## Sc₆PdAs₂Se₃ [C2/m, monoclinic]
r2SCAN results
field gradient Vzz (As): -0.54 ×10²¹ V/m²
field gradient's asymmetry (As): 0.95
quadrupole coupling size (As): 4.04 MHz
highest NQR line (As): 2.30 MHz

## PaVSiO₆ [P312, trigonal]
r2SCAN results
field gradient Vzz (O): -4.61 ×10²¹ V/m²
field gradient's asymmetry (O): 0.87
quadrupole coupling size (O): 2.85 MHz
highest NQR line (O): 0.770 MHz

## YCuAu [P-6m2, hexagonal]
r2SCAN results
field gradient Vzz (Y): -2.70 ×10²¹ V/m²
field gradient's asymmetry (Y): 0.00
field gradient Vzz (Cu): 7.34 ×10²¹ V/m²
field gradient's asymmetry (Cu): 0.00
quadrupole coupling size (Cu): 39.0 MHz
highest NQR line (Cu): 19.5 MHz

## Nb6NiCu [I4/mmm]
r2SCAN results
field gradient Vzz (Ni): 1.08 ×10²¹ V/m²
field gradient's asymmetry (Ni): 0.00
quadrupole coupling size (Ni): 4.24 MHz
highest NQR line (Ni): 2.12 MHz
field gradient Vzz (Cu): -1.36 ×10²¹ V/m²
field gradient's asymmetry (Cu): 0.00

## Cs₃Ba₂NpS₆ [C2/m, monoclinic]
r2SCAN+rVV10 results
field gradient Vzz (Ba): 8.17 ×10²¹ V/m²
field gradient's asymmetry (Ba): 0.16
quadrupole coupling size (Ba): 46.6 MHz
highest NQR line (Ba): 23.4 MHz

## MgSb2 [Immm]
r2SCAN+rVV10 results
field gradient Vzz (Mg): -1.01 ×10²¹ V/m²
field gradient's asymmetry (Mg): 0.64
quadrupole coupling size (Mg): 4.85 MHz
highest NQR line (Mg): 1.36 MHz

## CoZnSn [Cmcm, orthorhombic]
r2SCAN results
field gradient Vzz (Co): -2.36 ×10²¹ V/m²
field gradient's asymmetry (Co): 0.71
quadrupole coupling size (Co): 24.0 MHz
highest NQR line (Co): 4.87 MHz
field gradient Vzz (Zn): 8.85 ×10²¹ V/m²
field gradient's asymmetry (Zn): 0.33

## Zr5Au3S [P63/mcm]
r2SCAN results
field gradient Vzz (S): -2.70 ×10²¹ V/m²
field gradient's asymmetry (S): 0.00
quadrupole coupling size (S): 4.54 MHz
highest NQR line (S): 2.27 MHz

## Hf5CoZn4 [P4/mmm]
r2SCAN results
field gradient Vzz (Co): -2.01 ×10²¹ V/m²
field gradient's asymmetry (Co): 0.00
quadrupole coupling size (Co): 20.4 MHz
highest NQR line (Co): 4.38 MHz

## LaCoF7 [P21/c]
r2SCAN+U results
field gradient Vzz (La): -11.1 ×10²¹ V/m²
field gradient's asymmetry (La): 0.80
quadrupole coupling size (La): 55.2 MHz
highest NQR line (La): 11.0 MHz
field gradient Vzz (Co): 13.7 ×10²¹ V/m²
field gradient's asymmetry (Co): 0.34

## Sc₂CoCuC [P4/mmm, tetragonal]
r2SCAN results
field gradient Vzz (C): -2.36 ×10²¹ V/m²
field gradient's asymmetry (C): 0.00

## Cu3AsSe4 [I-42m]
r2SCAN results
field gradient Vzz (As): 0.55 ×10²¹ V/m²
field gradient's asymmetry (As): 0.00
quadrupole coupling size (As): 4.14 MHz
highest NQR line (As): 2.07 MHz
field gradient Vzz (Se): 39.4 ×10²¹ V/m²
field gradient's asymmetry (Se): 0.09

## Ti₄GeBi₂ [I4/mcm, tetragonal]
r2SCAN results
field gradient Vzz (Ti): 1.85 ×10²¹ V/m²
field gradient's asymmetry (Ti): 0.16
quadrupole coupling size (Ti): 11.1 MHz
highest NQR line (Ti): 2.36 MHz
field gradient Vzz (Ge): 10.8 ×10²¹ V/m²
field gradient's asymmetry (Ge): 0.00

## Ca₂CuHfSe₅ [Cmc2₁, orthorhombic]
r2SCAN results
field gradient Vzz (Cu): -2.61 ×10²¹ V/m²
field gradient's asymmetry (Cu): 0.72
quadrupole coupling size (Cu): 13.9 MHz
highest NQR line (Cu): 7.50 MHz
field gradient Vzz (Hf): -8.24 ×10²¹ V/m²
field gradient's asymmetry (Hf): 0.09

## TlCdO(AsO₄) [C2/c, monoclinic]
r2SCAN results
field gradient Vzz (Tl): -45.9 ×10²¹ V/m²
field gradient's asymmetry (Tl): 0.22
field gradient Vzz (Cd): -18.5 ×10²¹ V/m²
field gradient's asymmetry (Cd): 0.70
field gradient Vzz (As): 2.80 ×10²¹ V/m²
field gradient's asymmetry (As): 0.51

## LaScNi2As2 [P-3m1]
r2SCAN results
field gradient Vzz (As): -1.14 ×10²¹ V/m²
field gradient's asymmetry (As): 0.00
quadrupole coupling size (As): 8.59 MHz
highest NQR line (As): 4.30 MHz